{"compound": "Au3F8", "space_group": "P21/c", "method": "r2SCAN+rVV10", "heat of formation [eV per atom]": -1.14}
{"compound": "RbZnIF2", "space_group": "Cmcm", "method": "r2SCAN+rVV10", "heat of formation [eV per atom]": -2.20}
{"compound": "SnVS4", "space_group": "P2/m", "method": "vdW-DF-C09", "heat of formation [eV per atom]": -0.80}
{"compound": "Ba2ZrS4", "space_group": "I4/mmm", "method": "PBEsol", "heat of formation [eV per atom]": -1.98}
{"compound": "SrAuNiBiSb", "space_group": "P4/nmm", "method": "LDA", "remark": "doubtful: it includes the strain energy of another functional's geometry", "heat of formation [eV per atom]": -0.52}
{"compound": "YNiF5", "space_group": "C2/c", "method": "r2SCAN-L", "remark": "not the ground state; doubtful: it includes the strain energy of another functional's geometry", "heat of formation [eV per atom]": -3.27}
{"compound": "TaNbPt", "space_group": "Fmmm", "method": "HSE06", "heat of formation [eV per atom]": -0.53}
{"compound": "Ti2Nb2CN3", "space_group": "Imm2", "method": "HSE06", "remark": "doubtful: it includes the strain energy of another functional's geometry", "heat of formation [eV per atom]": -1.33}
{"compound": "La(CN2)F", "space_group": "Cmcm", "method": "r²SCAN", "heat of formation [eV per atom]": -1.90}
{"compound": "TlHBr2", "space_group": "I4/mcm", "method": "PBEsol", "heat of formation [eV per atom]": -0.66}
{"compound": "Sc2AsPSe8", "space_group": "C2", "method": "SevenNet-0+D3(BJ) (machine-learned potential)", "heat of formation [eV per atom]": -0.68}
{"compound": "C13H21NO2S2", "space_group": "P21", "method": "r2SCAN+rVV10", "heat of formation [eV per atom]": -0.18}
{"compound": "Cs2RbK3At6", "space_group": "Cm", "method": "HSE06", "heat of formation [eV per atom]": -1.75}
{"compound": "Cs4HTeI", "space_group": "I4mm", "method": "r2SCAN+rVV10", "heat of formation [eV per atom]": -1.13}
{"compound": "Co2MnO6", "space_group": "Cmce", "method": "r2SCAN+U+rVV10", "heat of formation [eV per atom]": -1.12}
{"compound": "SrCaSi", "space_group": "P4/nmm", "method": "r²SCAN", "heat of formation [eV per atom]": -0.50}